DFT results

At the PET-OMAD-S (machine-learned potential) level, Hf2OsIn3 (space group P63/mmc) shows a cell volume (12 atoms) of 234.9 Å³.
At the MS-PBEl level, SrCaRh₂Zn (space group Imm2) shows a cell volume (Z = 2) of 218.2 Å³.
At the GGA-PBE level, HgTiNSb (space group P3m1) shows a cell volume of 97.12 Å³ and a number of formula units Z of 1.
According to optB88-vdW, Ge₅Si₃ (space group Cm) has a cell volume of 361.2 Å³ and a number of formula units Z of 2.
According to r2SCAN+rVV10, sodium bismuthate (NaBiO₃) (space group C2/m) has a cell volume of 592.4 Å³ and a number of formula units Z of 8.
At the r²SCAN level, Ta₂HfGe₃C₆ (space group P3m1) shows a cell volume (12 atoms) of 160.9 Å³ and a volume per atom of 13.41 Å³.
According to PET-OMat-S (machine-learned potential), ScIrSi₃ (space group I4mm) has a cell volume (10 atoms) of 164.4 Å³.
According to GGA-PBE, NiAgIn3 (space group P3m1) has a cell volume (Z = 1) of 103.3 Å³ and a volume per atom of 20.67 Å³.
At the EAM (force field) level, Cu₃Al₅ (space group Amm2) (remark: doubtful: it relaxed to a cell whose proportions differ from the given one's by over 8%) shows a cell volume of 240.6 Å³, a number of atoms in the cell of 16 and a volume per atom of 15.04 Å³.
At the LDA level, RuZn2 (space group P4/mmm) shows a cell volume (3 atoms) of 48.72 Å³ and a volume per atom of 16.24 Å³.
According to r2SCAN+U+rVV10, Bi₂Ni₂O₅ (space group P-1) has a cell volume of 491.0 Å³ and a number of formula units Z of 4.
At the HSEsol level, vanadium diantimonide (VSb₂) (space group I4/mcm) shows a cell volume (Z = 4) of 228.4 Å³ and a volume per atom of 19.03 Å³.
According to GGA-PBEsol, Ti₂Ru₃Sb₂ (space group R3m) has a cell volume (hexagonal axes) of 347.0 Å³, a number of formula units Z of 3 and a volume per atom of 16.52 Å³.
At the optPBE-vdW level, tin sesquisulfide (Sn₂S₃) (space group C2/m) shows a cell volume of 243.6 Å³, a number of formula units Z of 2 and a volume per atom of 24.36 Å³.
At the GGA-PBE level, GeSn₂N₄ (space group Pm) shows a cell volume (Z = 2) of 215.6 Å³.
According to HSE12s+SOC, Sc4BiSe3 (space group I4/mmm) has a cell volume (Z = 2) of 350.1 Å³.
According to r²SCAN, RbMgCdF6 (space group C2/m) has a cell volume of 544.0 Å³ and a number of atoms in the cell of 36.
At the MACE-MPA-0 (machine-learned potential) level, ZrIrCuGa (space group F-43m) shows a cell volume (Z = 4) of 253.8 Å³.
At the GFN1-xTB (tight binding) level, B1 indium arsenide shows a cell volume (Z = 4) of 156.1 Å³.
According to GGA-PBEsol, A15 Nb₃Rh has a cell volume of 133.1 Å³ and a number of atoms in the cell of 8.
According to r²SCAN, KNaRhF₆ (space group P312) has a cell volume (Z = 1) of 150.8 Å³.
At the GGA-PBEsol level, UPd2Si2 (space group I4/mmm) shows a cell volume (Z = 2) of 163.6 Å³.
At the GGA-PBEsol level, PtPdZn2 (space group Cmcm) shows a cell volume (16 atoms) of 221.2 Å³.
According to r2SCAN+SOC, Au₂Al (space group Cmc2₁) has a cell volume (12 atoms) of 203.7 Å³.